Calculated properties

r2SCAN with HSE06 band edges predicts that the Mg vacancy in clinopyroxene MgCaGe2O6 (at the defect's most favorable μ limit) (remark: further charges may be stable) has a formation energy ΔEf with the Fermi level at the center of the bandgap of 3.49 eV.
r2SCAN gives PtFe2Mn [I4/mmm] a 450 nm reflectance of 57 %, a 550 nm reflectance of 57 %, a 633 nm reflectance of 57 % and a 650 nm reflectance of 57 %.
B3LYP predicts that VCsI3 [P63/mmc] (remark: not the ground state) has a calculated Eg of 3.70 eV.
r2SCAN gives Cu3Sc [R-3m] a bare plasma frequency ωpl of 4.27 eV, a √⟨v_F²⟩ of 3.84 ×10⁵ m/s, a λ × ρ0 of 11.3 ×10⁻¹⁶ Ω m², a lowest Drude plasma frequency of 4.06 eV, an ωp,max of 4.66 eV and a best-axis ρλ of 10.1 ×10⁻¹⁶ Ω m².
r2SCAN+U+rVV10 gives CsLiFe2Cl6 [P1] a valence-band hole effective mass at an angle of 9° to a of 5.9 m_0 and a hole mass 18° off [01−1] of 18 m_0.
r2SCAN predicts that silver(I) sulfide [Cmcm] has an elastic tensor component C44 of 5.3 GPa, an elastic tensor component C55 of 8.4 GPa and an elastic tensor component C66 of 8.5 GPa.
HSE06 predicts that barium digermanate [C2/c] has a calculated Eg of 4.02 eV.
r2SCAN predicts that AgPd9La2 [P4/mmm] has a mean atoms-in-molecules (AIM) basin volume for La of 17.9 Å3, a mean atoms-in-molecules (AIM) basin volume for Pd of 17.7 Å3 and a mean atoms-in-molecules (AIM) basin volume for Ag of 15.6 Å3.
r2SCAN+rVV10 gives C16H4N2S2F6 [P-1] an average Bader charge of C of 0.34 e, an average Bader charge of H of 0.14 e, an average Bader charge of N of -1.25 e, an average Bader charge of S of 0.33 e and an average Bader charge of F of -0.68 e.
r2SCAN + spin-orbit coupling predicts that holes in CaTi2O4-type magnesium aluminum oxide has an absolute Seebeck coefficient S(T = 300 K) at doping level N = 1e+18 cm⁻³ of 676 μV K⁻¹, an absolute Seebeck coefficient S(T = 300 K) at doping level N = 1e+19 cm⁻³ of 479 μV K⁻¹, an absolute Seebeck coefficient S(T = 300 K) at doping level N = 1e+20 cm⁻³ of 286 μV K⁻¹ and an absolute Seebeck coefficient S(T = 300 K) at doping level N = 1e+21 cm⁻³ of 123 μV K⁻¹.
r2SCAN+U gives spinel zinc manganese oxide a phonon free energy Fph(50 K) of 68 meV atom⁻¹, a phonon free energy Fph(100 K) of 66 meV atom⁻¹, a phonon free energy Fph(200 K) of 59 meV atom⁻¹, a phonon free energy Fph(298 K) of 44 meV atom⁻¹, a phonon free energy Fph(600 K) of -37 meV atom⁻¹ and a phonon free energy Fph(1000 K) of -201 meV atom⁻¹.
r2SCAN gives In3Ca [P63/mmc] a spectral width of the indefinite-permittivity range of 0.00 eV and a mean interband ε″ (800–2500 nm) of 65.
r2SCAN+rVV10 gives the (001) surface plane of ordered Mg0.2Hg0.8Te [I-4m2] (terminated by half a plane of Hg, with Te, Hg, Te, Hg, Te and Mg beneath, from the bulk band edges) a surface electron affinity (EA) of 4.90 eV.
r2SCAN predicts that TaW3 [Immm] has a phonon energy at 50% accumulation of the 77 K electrical resistivity of 19 meV.
r2SCAN+rVV10 predicts that BiLa3AsO [P21/m] has an elastic tensor component C44 of 26.8 GPa, an elastic tensor component C55 of 23.2 GPa, an elastic tensor component C66 of 55.2 GPa, an elastic tensor component C15 of -0.3 GPa, an elastic tensor component C25 of -3.7 GPa and an elastic tensor component C35 of -2.0 GPa.
r2SCAN gives Sn4MoHf [I4/mcm] a mean atomic volume of 22.7 Å^3/atom.
r2SCAN gives Zn3MgSr2Si4 [P-4m2] an unscreened Drude plasma energy of 4.62 eV, a smallest principal value of unscreened ħω_p of 1.54 eV, a position of the lowest plasmon resonance of 13.57 eV, a solar energy absorption of an opaque layer of 48 %, a fraction of daylight transmitted by a 10-nm-thick film of 25 % and a spectral width of the indefinite-permittivity range of 0.43 eV.
r2SCAN+rVV10 predicts that a NdPt2(100)/ZnSnAs2(100) junction has a minimum interfacial distance of 2.56 angstrom.
r2SCAN+D3(BJ) gives ordered HgS0.25Te0.75 [P3m1] a mean atomic volume of 32.5 Å^3/atom.
r2SCAN + spin-orbit coupling gives electrons in NiMgSrH4 [P213] an absolute Seebeck coefficient S(T = 300 K) at doping level N = 1e+18 cm⁻³ of -711 μV K⁻¹, an absolute Seebeck coefficient S(T = 300 K) at doping level N = 1e+19 cm⁻³ of -512 μV K⁻¹, an absolute Seebeck coefficient S(T = 300 K) at doping level N = 1e+20 cm⁻³ of -315 μV K⁻¹ and an absolute Seebeck coefficient S(T = 300 K) at doping level N = 1e+21 cm⁻³ of -129 μV K⁻¹.
r2SCAN predicts that V5TiC3 [C2/m] has an average Bader charge of Ti of 1.41 e, an average Bader charge of V of 0.98 e and an average Bader charge of C of -2.10 e.
r2SCAN predicts that CoHfAs [Pnma] (remark: without LO-TO splitting) has an ω_max(Γ) of 286 cm^-1.
HSE06 predicts that RbNaTl2Cl8 [I-4] has a calculated Eg^dir of 3.51 eV, a calculated energy gap including spin-orbit interaction of 3.50 eV and a calculated min. direct gap (incl. SOC) of 3.50 eV.
r2SCAN predicts that Cr3Sr2As2O2 [I4/mmm] has a total magnetic moment per atom of 0.00 μB per atom.